DFT results

double perovskite InO6ReSr2 by r2SCAN -> elastic constant (C44) 78.4 GPa, elastic constant (C55) 66.0 GPa, elastic constant (C66) 73.8 GPa, elastic constant (C15) -2.0 GPa, elastic constant (C25) -2.3 GPa, elastic constant (C35) 0.6 GPa